DFT results

Na3NpO6H2 (No. 43), valence-band holes | HSE06 + spin-orbit coupling | highest power factor over relaxation time (300 K): 5.3 ×10¹⁰ W/(m K² s) | highest power factor over relaxation time (600 K): 5.4 ×10¹⁰ W/(m K² s) | highest power factor over relaxation time (900 K): 4.9 ×10¹⁰ W/(m K² s)
In4ZnCdO8 (No. 160) | optPBE-vdW | calculated band gap: 0.4 eV